First-principles data

Compound & Symmetry & Method & Raman scattering efficiency S of the strongest mode [×10⁻⁹ per cm per sr] & Combined scattering efficiency of all Raman-active modes [×10⁻⁹ per cm per sr] \\
\hline
CsCl-type ScMg & - & r2SCAN & 0 & 0 \\
cubic antiperovskite Ca$_3$GeO & Pm-3m, cubic & r2SCAN & 0 & 0 \\